## BiSbGeO$_5$ (Cm), +2.4% uniaxial strain along [001], other dimensions held
DFT-PBEsol results
lowest q = 0 optical phonon frequency ν$_{opt}$ (minus sign if imaginary): 33.50 cm⁻¹
orientationally averaged electronic relative permittivity ε$_r$,∞: 5.261
orientationally averaged refractive index in the long-wavelength limit: 2.294

## ScSbSe (P4/nmm)
DFT-PBEsol results
lowest q = 0 optical phonon frequency ν$_{opt}$ (minus sign if imaginary): 47.46 cm⁻¹
ρ$_{ph}$(300 K) in the ab plane: 10.08 μΩ cm
phonon contribution to the c-axis resistivity at 300 K: 137.7 μΩ cm
EPC constant λ: 0.325
electron MFP at 300 K: 11.35 nm

## Ir$_5$TiP (P4/mmm), on the lattice of TiPt5P
DFT-HSE06 results
lowest q = 0 optical phonon frequency ν$_{opt}$ (minus sign if imaginary): 87.21 cm⁻¹

## AlGaScN$_3$ (I4mm), at 5 GPa
DFT-r2SCAN results
lowest q = 0 optical phonon frequency ν$_{opt}$ (minus sign if imaginary): 145.7 cm⁻¹
Tr(κ$_L$)/3 at 300 K: 6.997 W/(m K)
in-plane (⊥ c) lattice thermal conductivity at 300 K: 7.987 W/(m K)
lattice thermal conductivity parallel to c (300 K): 5.018 W/(m K)
average κ$_L$ at 300 K (isotopically pure): 7.010 W/(m K)

## Ga5PSb4 (R3m), on the lattice of In5PSb4
DFT-PBEsol results
lowest q = 0 optical phonon frequency ν$_{opt}$ (minus sign if imaginary): 33.22 cm⁻¹

## Zr$_4$Sn$_3$HfC$_2$ (Fmmm)
DFT-PBEsol results
lowest q = 0 optical phonon frequency ν$_{opt}$ (minus sign if imaginary): -182.0 cm⁻¹

## Pt$_5$IrNb$_2$ (I4/mmm)
PET-OMat-S (machine-learned potential) results
lowest q = 0 optical phonon frequency ν$_{opt}$ (minus sign if imaginary): 61.21 cm⁻¹

## Ir$_3$CoTa$_2$ (R$\bar{3}$m)
DFT-HSE06 results
remark: doubtful: the cells may be in different spin or electronic states, so their differences needn't come from the stated change
lowest q = 0 optical phonon frequency ν$_{opt}$ (minus sign if imaginary): -129.1 cm⁻¹

## Zn$_3$BeS$_2$Se$_2$ (Pm)
DFT-HSE06 results
lowest q = 0 optical phonon frequency ν$_{opt}$ (minus sign if imaginary): 58.50 cm⁻¹

## silver tantalate (C2/m)
r2SCAN+D3(BJ)-ATM results
lowest q = 0 optical phonon frequency ν$_{opt}$ (minus sign if imaginary): 34.21 cm⁻¹
orientationally averaged electronic relative permittivity ε$_r$,∞: 4.748
orientationally averaged refractive index in the long-wavelength limit: 2.179

## AgInTe2 (I-42d), -1.6% biaxial strain in the (100) plane
DFT-HSE06 results
lowest q = 0 optical phonon frequency ν$_{opt}$ (minus sign if imaginary): 30.62 cm⁻¹

## ordered Mg$_{0.4}$Hg$_{0.2}$Zn$_{0.4}$Se (I$\bar{4}$m2), at 1.5 GPa
DFT-r2SCAN results
lowest q = 0 optical phonon frequency ν$_{opt}$ (minus sign if imaginary): 23.53 cm⁻¹
orientationally averaged electronic relative permittivity ε$_r$,∞: 6.028
orientationally averaged refractive index in the long-wavelength limit: 2.455